formula & space group & method & result \\
\hline
film of cubic Li (100) on tetragonal Nb₄O₅ (100), lattice match 2 & - & r2SCAN+rVV10 & work per unit area to separate the interface into two free surfaces 2.62 J m-2; d_min (film–substrate) 1.84 Å; contact potential difference Φ(film) − Φ(substrate) -1.04 eV \\
monoclinic KTlPbSe₂ & C2/m & r2SCAN shifted to the HSE06 gap with spin–orbit coupling & calculated offset of the absorption onset above the band gap 0.23 eV; threshold energy for direct absorption of 10 per micrometer 1.77 eV; α at 589 nm (direct transitions only) 23 per μm; maximum theoretical PV efficiency for a 0.5-micrometer-thick absorber (direct absorption only) 25.4 % \\
orthorhombic C₄H₆N₄O₂ & Cmcm & HSE06 & calculated direct band gap 6.55 eV; calculated electronic band gap Eg with SOC included 6.43 eV \\
monoclinic Cu₂HgGeSeS₃ & Cm & HSE06 & calculated E_gap 0.94 eV \\
orthorhombic Ba₄SeS₃ & Cmmm & r2SCAN+rVV10 shifted to the HSE06 gap & threshold energy for direct absorption of 1 per micrometer 3.14 eV; calculated offset of the absorption onset above the band gap 0.15 eV; threshold energy for direct absorption of 10 per micrometer 3.42 eV; α at 589 nm (direct transitions only) 0.00 per μm; maximum theoretical PV efficiency for a 0.5-micrometer-thick absorber (direct absorption only) 3.2 % \\
monoclinic Ba₂SrCaO₄ & P2/m & r²SCAN & average frequency weighted by the Ba partial VDOS 101 cm-1; average frequency weighted by the Sr partial VDOS 142 cm-1; average frequency weighted by the Ca partial VDOS 180 cm-1; average frequency weighted by the O partial VDOS 266 cm-1 \\
Rb2SrZn2O4 & C2/m & r²SCAN & bulk modulus K 56 GPa \\
Co3ZnGa2 & P4/mmm & r²SCAN & shortest Co–Ga bond length 2.45 Å; shortest Co–Zn bond length 2.50 Å \\